DFT results

1. NbMn2Te6 (C2/m), +0.8% biaxial strain in the (010) plane: rVV10 maximum first-shell bond length around manganese 2.750 angstrom, lattice strain perpendicular to the (010) planes -0.244 %